r2SCAN predicts that K₂MnAs (#129) has an E_form of -0.5 eV atom⁻¹.
r2SCAN+rVV10 gives Pb2P2Se6 (R-3) an E_form of -0.4 eV atom⁻¹.